Ba2GaGe2 (Cmcm); r2SCAN; volume 29.9 Å³/atom
NaTl3In2Cl6 (No. 12); r²SCAN+rVV10; volume 28.9 Å³/atom
Pd2CuAl4 (No. 123); r²SCAN+rVV10; volume 15.0 Å³/atom
NaAg2Be2F7 (No. 155); r2SCAN; volume 12.4 Å³/atom